F4RbV (space group C2/c) / r2SCAN+U / m(V) 1.52 μB
Ca3N6Nd2Pu (space group C2/m) / DFT (r2SCAN) / Pu local moment (4f moments not included) 2.32 μB
Ca3In3Zn (space group C2/m) / DFT (r2SCAN) / average net Bader charge per Ca atom 1.36 e / average net Bader charge per Zn atom -0.61 e / average net Bader charge per In atom -1.15 e
K2Y2SnS6 (space group C2/m) / r2SCAN+rVV10 shifted to the HSE06 gap / calculated onset–gap separation (E_onset − E_gap) 0.33 eV / photon energy hν at the 10 per micron onset of direct absorption 2.94 eV / α_dir(589 nm) 0.00 per μm / ideal PCE at 0.5 μm absorber thickness (direct transitions only) 7.3 %
Y6NiSb2 (space group P-62m), Ta substituting for Y (11-fold site), 1 in 18 / DFT (r2SCAN) (remark: doubtful) / total spin moment per cell 8.483 μB
amorphous Se67Ge33 / r2SCAN+rVV10 (remark: a learned potential made the glass) / specific heat capacity in the harmonic approximation at 500 K 0.317 kJ/(kg K) / specific heat capacity in the harmonic approximation at 600 K 0.319 kJ/(kg K)
ordered GaTe0.5Se0.5 (space group R3m) / SevenNet-l3i5+D3(BJ) (machine-learned potential) / bulk modulus 28 GPa
Na2Se4SmTb (space group P2/m) / r2SCAN+rVV10 / energy spacing of the two uppermost valence bands 0.00 eV
Mn2O6SnZr (space group R3), at 300 K / r2SCAN+U / median heat-carrier MFP 56 nm / median group speed of heat-conducting phonon modes 3.4 km/s / median heat-carrier lifetime 12 ps
L21 FeGaNi2 / DFT (r2SCAN) / E_form -0.2 eV per atom
Ru3Al2Si3 (space group P-1), Dy on Ru's site, site 2i at 0.04 0.29 0.42 / r2SCAN with HSE06 band edges / ZPL energy for hole capture by the -1 charge state 0.30 eV / lattice relaxation energy for hole capture by the -1 charge state 0.09 eV / PL peak position for radiative hole capture by the -1 charge state 0.21 eV / spectral width of the emission at T = 300 K (h⁺ capture, initial q = -1) 0.16 eV
Ag3ScCl6 (space group R-3) / r2SCAN+D3(BJ)-ATM / volume 23 Å³ per atom
C18H16O4S2 (space group P-1) / r2SCAN+rVV10 / effective mass of holes at 15° to the bc-plane normal 2.1 m₀ / hole mass along an axis tilted 6° from [1−1−1] 9.5 m₀
Al2B4N3P3 (space group C222) / DFT (r2SCAN) / volume 10 Å³ per atom
C12H10CuN12 (space group P-1), -1.5% biaxial strain in the (001) plane / HSE06+D3(BJ) / direction-averaged hole mass mh (harmonic mean) 3.108 m₀ / highest spin magnetic moment among all atomic sites 0.747 μB
Rh3Zn2Zr (space group P-3m1), (10-10) slab, 7.5 Å film / DFT-PBEsol / WF 4.1 eV